Simulation summary

Compound & Symmetry & Method & Mean bond length at the Ta site for 10-fold coordination [angstrom] \\
\hline
TaTi$_{3}$Si$_{8}$ & C222 & DFT-r2SCAN & 2.693 \\